{"compound": "La2BiO2", "space_group": "Cmcm", "system": "temperature: 300, bands: hse06", "method": "Boltzmann transport at a constant relaxation time (r2SCAN's bands fitted to HSE06's, with spin-orbit coupling)", "thermopower of the undoped material at 300 K [uV/K]": 94}